[PBE0] baddeleyite-type HfO2, Si_Hf-C_O complex (remark: C_O–Si_Hf(+6) has rearranged away from the named sites; C_O–Si_Hf(+6) may not be converged; the host may rearrange around C_O(+6); C_O(+6) may not be converged): binding energy (C_O (q = +6) + Si_Hf (q = 0) -> (C_O–Si_Hf) (q = +6), energy cost of separating the pair) = 2.62 eV
[hybrid DFT (HSE06)] alpha-Al2O3 in R-3c, Mg_Al-Hf_Al complex: binding energy (Hf_Al (q = +1) + Mg_Al (q = 0) -> (Hf_Al–Mg_Al) (q = +1), energy cost of separating the pair) = 0.26 eV, binding energy (Hf_Al (q = +1) + Mg_Al (q = -1) -> (Hf_Al–Mg_Al) (q = 0), energy cost of separating the pair) = 0.57 eV, binding energy (Hf_Al (q = 0) + Mg_Al (q = -1) -> (Hf_Al–Mg_Al) (q = -1), energy cost of separating the pair) = 0.13 eV, binding energy (Hf_Al (q = -1) + Mg_Al (q = -1) -> (Hf_Al–Mg_Al) (q = -2), energy cost of separating the pair) = -0.15 eV
[PBE0] 2H-AlN, Li_Al-Ca_Al complex: binding energy (Ca_Al (q = 0) + Li_Al (q = 0) -> (Ca_Al–Li_Al) (q = 0), energy cost of separating the pair) = 1.18 eV, binding energy (Ca_Al (q = -1) + Li_Al (q = -1) -> (Ca_Al–Li_Al) (q = -2), energy cost of separating the pair) = -0.02 eV, binding energy (Ca_Al (q = -1) + Li_Al (q = -2) -> (Ca_Al–Li_Al) (q = -3), energy cost of separating the pair) = -0.86 eV
[hybrid DFT (HSE06)] low quartz (SiO2), Sn_Si-B_Si complex: binding energy (neutral pair from neutral constituents, energy cost of separating the pair) = 0.37 eV